Computed values

Within r²SCAN+rVV10 with HSE06 band edges, Pnma NiGe(001) on P212121 KAs(001) (remark: this method failed a lab check: a barrier's change between two metals on one substrate) is found to have an electron barrier of 0.57 eV and a hole barrier of 0.77 eV.
tetragonal Li$_2$InBS$_4$ (No. 82) was studied in DFT (LDA), where its electron effective mass equals 0.38 electron masses.
Within r²SCAN+rVV10, monoclinic sodium chromium vanadium telluride (Na$_3$CrV$_2$Te$_6$) (No. 12) is found to have a plasma frequency of 0.98 eV, a rms Fermi velocity of 1.72 ×10⁵ m/s, a resistivity times mean free path of 104 ×10⁻¹⁶ Ω m², a lowest plasma frequency of 0.45 eV, a highest plasma frequency of 1.20 eV and a resistivity times mean free path along best axis of 66.7 ×10⁻¹⁶ Ω m².
a film of PdBi$_2$ on AlGaN$_2$ (000$\bar{1}$) was studied in r²SCAN with HSE06 band edges (remark: this method failed its lab check), where its electron barrier equals 2.82 eV and its hole barrier equals 1.37 eV.